DFT results

PBEsol predicts that Al2Pd3Zn (P4/mmm) has a volume of the unit cell (Z = 1) of 83.74 Å³ and a volume per atom of 13.96 Å³.
r2SCAN predicts that ZnIn2SnO6 (R3) has a volume of the conventional unit cell (hexagonal axes) of 361.5 Å³ and a number of formula units Z of 3.
PBEsol gives Tl3ClBr2 (Immm) a unit-cell volume of 409.2 Å³ and a number of formula units Z of 2.
PET-OMat-S+D3(BJ) (machine-learned potential) predicts that Bi2SSeTe (R3m) has a unit cell volume (hexagonal axes, Z = 3) of 435.1 Å³ and a volume per atom of 29.01 Å³.
HSE06+D3 predicts that WMoSe2Te2 (C2/m) has a volume of the unit cell of 537.2 Å³, a number of formula units Z of 4 and a volume per atom of 22.38 Å³.
LDA gives BiSbTe (P4/nmm) a unit cell volume (Z = 2) of 174.5 Å³.
PBEsol predicts that Ga4Sb2AsP (P-42m) has a cell volume V (8 atoms) of 198.4 Å³ and a volume per atom of 24.80 Å³.
PBEsol predicts that BaGe2O5 (P-1) has a volume of the conventional unit cell of 198.1 Å³, a number of formula units Z of 2 and a volume per atom of 12.38 Å³.
r2SCAN gives Cs2SnBr4Cl2 (I4/mmm) a volume of the unit cell (Z = 2) of 633.8 Å³.
rev-vdW-DF2 predicts that Pb3BiAuS5 (R3m) has a unit cell volume (hexagonal axes, 30 atoms) of 831.9 Å³ and a volume per atom of 27.73 Å³.
LDA predicts that GaAlP2 (R3m) has a cell volume V (hexagonal axes) of 238.4 Å³ and a number of formula units Z of 3.
optB86b-vdW predicts that Na2ZnSn2S6 (Fdd2) has a volume of the unit cell of 2223 Å³ and a number of atoms in the cell of 88.
r2SCAN predicts that Ta5Pt (Cmmm) has a cell volume V (Z = 2) of 208.9 Å³ and a volume per atom of 17.41 Å³.
EAM (force field) predicts that PtAg3Cu4 (R3m) has a unit cell volume (hexagonal axes, Z = 3) of 343.3 Å³.
r2SCAN gives Ba3Ca2Ag3 (Cmcm) a volume of the conventional unit cell (Z = 4) of 1198 Å³.
r2SCAN-L gives LaIr2B2N (Fmmm) a conventional cell volume of 310.8 Å³ and a number of atoms in the cell of 24.
TM predicts that CaYNO (P4/mmm) has a volume of the conventional unit cell of 57.20 Å³ and a number of formula units Z of 1.
PBE predicts that rock salt InN has a volume of the unit cell (8 atoms) of 103.3 Å³ and a volume per atom of 12.92 Å³.
PBEsol predicts that BeMg4Se5 (I-4) has a unit cell volume of 480.7 Å³ and a number of atoms in the cell of 20.
HSE06 predicts that HfTe4 (P2_1/m) has a unit-cell volume (10 atoms) of 370.7 Å³.
PBEsol gives CaAuInGa (C2/m) a volume of the conventional unit cell (Z = 4) of 337.6 Å³.
PBEsol predicts that ZnS (P63/mmc) has a unit cell volume of 273.0 Å³, a number of atoms in the cell of 12 and a volume per atom of 22.75 Å³.
r2SCAN+rVV10 predicts that Bi4O7 (Pna2_1) has a unit-cell volume (Z = 4) of 667.5 Å³.
r2SCAN predicts that MgRhCuGa (Pmmm) has a unit-cell volume (Z = 1) of 55.60 Å³.
rev-vdW-DF2 predicts that MgSnO2 (P4mm) has a unit cell volume of 71.81 Å³, a number of atoms in the cell of 4 and a volume per atom of 17.95 Å³.
r2SCAN predicts that Pu3O4Te (P4/mmm) has a volume of the conventional unit cell of 141.0 Å³ and a number of formula units Z of 1.
LDA gives As4SeS3Br4 (Cm) a cell volume V (24 atoms) of 571.3 Å³.
MACE-MPA-0 (machine-learned potential) predicts that Ti5NbN6 (C2/m) has a unit cell volume (Z = 2) of 234.1 Å³.
r2SCAN predicts that Li4AgO3 (Pmmm) has a volume of the unit cell (Z = 1) of 78.64 Å³.
vdW-DF-C09 gives TiCu2 (P4/nmm) a volume of the conventional unit cell of 77.90 Å³ and a number of atoms in the cell of 6.
r2SCAN+rVV10 gives CaBi2O4 (R-3m) a volume of the conventional unit cell (hexagonal axes, 21 atoms) of 381.1 Å³ and a volume per atom of 18.15 Å³.
r2SCAN gives Tb4FeGa12 (Im-3m) a unit-cell volume (Z = 2) of 625.6 Å³.